{"compound": "Cu2ZnCdV2O8", "space_group": "C2/m, #12", "system": "+1.5% equibiaxial strain in (001)", "method": "DD-RSH-CAM", "calculated smallest direct gap [eV]": 3.768}
{"compound": "zinc-blende beryllium selenide", "space_group": "F-43m, #216", "system": "-1.2% equibiaxial strain in (111)", "method": "DFT (PBEsol)", "lowest optical phonon at the zone centre (negative if imaginary) [cm⁻¹]": 521.1}
{"compound": "MgLa2(100)", "space_group": "Cmcm, #63", "system": "d_slab = 5.7 Å", "method": "hybrid DFT (HSE06)", "remark": "doubtful: it includes the strain energy of another functional's geometry", "surface energy [J/m2]": 0.80}
{"compound": "RbCaMn2Br8", "space_group": "P-3, #147", "method": "hybrid DFT (HSE06)", "calculated gap of one spin [eV]": 5.60}
{"compound": "Sc3Ir2Co", "space_group": "P-3m1, #164", "system": "zirconium substituting for scandium (next to 1 Co and 7 Ir), 16.7% Zr doping", "method": "DFT (LDA)", "density of states within about 0.4 eV of the Fermi level [states/eV per atom]": 0.518, "net spin moment of the cell [μB]": 0.973, "largest spin moment on one atom [μB]": 0.556}
{"compound": "NaSrAs", "space_group": "P-62m, #189", "system": "p-type carriers", "method": "HSE06 + SOC", "highest power factor over relaxation time (with a coefficient of at least 100 microvolt per K, 300 K) [×10¹⁰ W/(m K² s)]": 3.6}
{"compound": "Ba3Fe2Ge4O14", "space_group": "C2", "method": "r2SCAN+U", "density [g/cm³]": 5.17, "energy above competing phases [meV/atom]": 4}
{"compound": "RhIr2Pt2", "space_group": "C2/m, #12", "method": "DFT (r2SCAN)", "unscreened plasma energy of free electrons [eV]": 6.69, "least unscreened plasma energy over polarisations [eV]": 6.53, "plasmonic quality −ε1/ε2 at 633 nm": 0.89, "sunlight absorbed by an opaque piece [%]": 19, "daylight through a 10 nm film [%]": 11, "width of hyperbolic range [eV]": 0.00}
{"compound": "ThPu2N4", "space_group": "Cmcm, #63", "method": "DFT (r2SCAN)", "volume [Å³/atom]": 15.3}
{"compound": "Mo4InAlC2", "space_group": "P-6m2", "method": "DFT (r2SCAN)", "mean Bader charge (Mo) [e]": 0.58, "mean Bader charge (In) [e]": -0.10, "mean Bader charge (Al) [e]": 0.68, "mean Bader charge (C) [e]": -1.45}
{"compound": "C4H10Se", "space_group": "P1", "system": "+0.5% biaxial strain in the (010) plane", "method": "TASK", "calculated smallest direct gap [eV]": 5.061}
{"compound": "Ce2CrIrP2O2", "space_group": "P-4m2, #115", "method": "DFT (r2SCAN)", "absorption of a small sphere in water (400 to 700 nm) [μm²/μm³]": 15, "absorption of a small sphere in water (700 to 1350 nm) [μm²/μm³]": 8.2}